DFT results

| Crystal | Symmetry | Case | Functional | Remark | Result |
|---|---|---|---|---|---|
| Hg4BeSe5 (100) | I-4, tetragonal | - | r²SCAN | - | surface energy per unit area 0.20 J/m^2 |
| AuSb2 | Pa-3 | - | r²SCAN | - | SC gap 0.019 meV; London length λL 48 nm; coherence length 6300 nm; γ (with electron-phonon mass enhancement) 3.7 mJ/(K² mol of formula units); D(EF) including both spins 0.38 per eV per atom; intraband plasma frequency Ωp 4.9 eV |
| orthorhombic triiron boride | - | at 300 K | r²SCAN | metallic, and in good metals electrons carry most of the heat; the lattice part leaves out scattering by electrons, so may be too high | PBEsol Wiedemann-Franz electronic thermal conductivity κel at 300 K 7.5 W m-1 K-1; a-axis lattice thermal conductivity 14 W m-1 K-1; b-direction phonon thermal conductivity kph 12 W m-1 K-1; κ_lat (c axis) 9.3 W m-1 K-1 |
| Y2Mo4O15 | P-1 | no spin | r²SCAN+U | - | calculated min. direct gap 2.89 eV |